[r²SCAN] Ti₄InC₂Sb (P-6m2): calculated band gap including spin-orbit coupling = 0.00 eV
[r²SCAN] Ba3Pd2Sn7 (Cmmm): calculated band gap including spin-orbit coupling = 0.00 eV
[HSE06] Bi₂Sn₂Te₅ (P-3m1): calculated band gap including spin-orbit coupling = 0.00 eV
[r²SCAN] Hf₄Zr₄In₃ (Immm): calculated band gap including spin-orbit coupling = 0.00 eV
[HSE06] SrGa₃AlO₇ (C2/c), random solid solution: calculated band gap including spin-orbit coupling = 4.62 eV, calculated bandgap bowing coefficient b = 0.19 eV
[r²SCAN] NiPd₃Pt₁₂ (P4/mmm): calculated band gap including spin-orbit coupling = 0.00 eV
[r²SCAN] La₂MgPd₃Sn₄ (P-4m2): calculated band gap including spin-orbit coupling = 0.00 eV
[HSE06] Sb₄As₃ (R-3m): calculated band gap including spin-orbit coupling = 0.00 eV
[r²SCAN] BiPd₆O₈ (Fm-3m): calculated band gap including spin-orbit coupling = 0.00 eV
[r²SCAN] MoNiPt₄ (P2/c): calculated band gap including spin-orbit coupling = 0.00 eV
[HSE06] Ge₀.₈₇₅Cd₀.₁₂₅Se (Pnma), random solid solution (remark: The cell didn't keep the structure that is given, since its atoms moved up to 1.0 Å from their sites, the atoms of one kind of site moved 0.71 Å together and it was strained by 10%, so its values are those of a distorted form): calculated band gap including spin-orbit coupling = 1.17 eV
[r²SCAN] Hf₂GaSi (P2₁/m): calculated band gap including spin-orbit coupling = 0.00 eV
[r²SCAN] ScHfCu (C2/m): calculated band gap including spin-orbit coupling = 0.00 eV
[r²SCAN] ScVAu₄ (P4/mmm): calculated band gap including spin-orbit coupling = 0.00 eV
[r²SCANh] Zn₁₈Ga₃Al₂₀As₁₉S₂₀ (Cm): calculated band gap including spin-orbit coupling = 0.92 eV, density ρ = 3.87 g/cm3, energy relative to competing phases = 57 meV atom⁻¹
[r²SCAN] Pd₃PtSi₂ (Pmc2₁): calculated band gap including spin-orbit coupling = 0.00 eV
[HSE06] GaTe₀.₈₈₆Se₀.₁₁₄ (P6₃/mmc), random solid solution: calculated band gap including spin-orbit coupling = 0.92 eV, calculated smallest direct band-gap energy Eg,dir = 1.46 eV, calculated bandgap bowing coefficient b = 0.02 eV
[r²SCAN+rVV10] Y₈GeTe₃S₃ (R-3m): calculated band gap including spin-orbit coupling = 0.00 eV
[HSE06] PbSn₂Se₃ (P-3m1): calculated band gap including spin-orbit coupling = 0.22 eV
[HSE06] V₂CTe₂ (R-3m): calculated band gap including spin-orbit coupling = 0.00 eV
[r²SCAN] Ti2NbAu (P4/mmm): calculated band gap including spin-orbit coupling = 0.00 eV
[r²SCAN] Ca6Au2In (Immm): calculated band gap including spin-orbit coupling = 0.00 eV
[r²SCAN] BaFe₂IrO₆(O₂) (P-1): calculated band gap including spin-orbit coupling = 0.00 eV
[r²SCAN] Ca₂ZnPb (Fm-3m): calculated band gap including spin-orbit coupling = 0.00 eV
[r²SCAN] rock-salt SnAs (Fm-3m): calculated band gap including spin-orbit coupling = 0.00 eV
[r²SCAN] CaAuAl₂ (Cmcm): calculated band gap including spin-orbit coupling = 0.00 eV
[r²SCAN] Sr₂Pt₄As₃ (I-4m2): calculated band gap including spin-orbit coupling = 0.00 eV
[r²SCAN] Hf₂FeRh (P4/mmm): calculated band gap including spin-orbit coupling = 0.00 eV
[r²SCAN] Mg₂NiIr₃Sn₄ (P-4m2): calculated band gap including spin-orbit coupling = 0.00 eV